CrTa₄NbGe₆ in P2/m | r2SCAN+rVV10 (remark: another spin order may be lower) | total magnetic moment 2.85 μB/formula unit
TiMnAs in Pnma | DFT-r2SCAN | total magnetic moment 2.06 μB/formula unit
NaIr2B2 in I4/mmm | DFT-r2SCAN | total magnetic moment 0.00 μB/formula unit
P-phase copper(I) tetrathiomolybdate | r2SCAN+rVV10 | total magnetic moment 0.00 μB/formula unit
LiAcTe₂ in P3m1 | r2SCAN+rVV10 | total magnetic moment 0.00 μB/formula unit
Cs₂CuRhBr₆ in Fm3̄m | r2SCAN+rVV10 | total magnetic moment 0.00 μB/formula unit
GdBe2B4O8(BO3) in Pna21 | DFT-r2SCAN (remark: the magnetic order is undecided) | total magnetic moment 7.00 μB/formula unit
CdFe₂CrO₆ in P1 | r2SCAN+U | total magnetic moment 2.0 μB/formula unit
Zr₂Nb₂C₃As in R3̄m | DFT-r2SCAN | total magnetic moment 0.00 μB/formula unit
Cu₂CdBS₃Br in Pmn2₁ | DFT-HSE06 | total magnetic moment 0.00 μB/formula unit
potassium lanthanum fluoride in P4/mmm | DFT-r2SCAN | total magnetic moment 0.00 μB/formula unit
LaPt₃Si in P4mm | DFT-r2SCAN | total magnetic moment 0.00 μB/formula unit